Simulation summary

When monoclinic Ca2CrNbO6 [P21/c, No. 14] is calculated with r²SCAN+U, the unit cell volume (Z = 2) is 229.4 Å³. When cubic TiRhCuPb [F-43m, No. 216] is calculated with TPSSh, the cell volume (16 atoms) is 254.9 Å³. We ran hybrid DFT (HSE06) on trigonal NaAlTe2 [P-3m1, No. 164] and found that its unit cell volume (Z = 1) is 107.4 Å³. We ran PBE+D3(BJ) on GaVS2Se2 [Pm] and found that its unit cell volume is 116.9 Å³ and its number of formula units Z is 1. When monoclinic Cr2VO5 [Cc, No. 9] is calculated with r²SCAN+U, the volume of the unit cell (Z = 4) is 320.6 Å³. We ran EAM (force field) on Ta2MoPt [P4/mmm] and found that its unit cell volume is 68.34 Å³, its number of atoms in the cell is 4 and its volume per atom is 17.09 Å³. When orthorhombic CaZn2AlSi [Imm2, No. 44] is calculated with DFT (PBEsol), the unit cell volume is 178.7 Å³, the number of formula units Z is 2 and the volume per atom is 17.87 Å³. When orthorhombic zinc indium selenide [Amm2, No. 38] is calculated with DFT (r2SCAN), the volume of the conventional unit cell (14 atoms) is 386.4 Å³. We ran DFT (PBEsol) on Ti2PtAgAl2 [P-6m2] and found that its volume of the unit cell (Z = 1) is 93.01 Å³. We ran r²SCAN+rVV10 on rhombohedral mercury titanate [R-3c, No. 167] and found that its unit-cell volume (hexagonal axes) is 339.6 Å³ and its number of atoms in the cell is 30. When orthorhombic tungsten oxytribromide [Immm, No. 71] is calculated with DFT (PBEsol), the cell volume V (20 atoms) is 530.8 Å³. When tetragonal YSbOS2 [P4/nmm, No. 129] is calculated with r²SCAN+D3(BJ), the unit cell volume is 202.1 Å³, the number of formula units Z is 2 and the volume per atom is 20.21 Å³.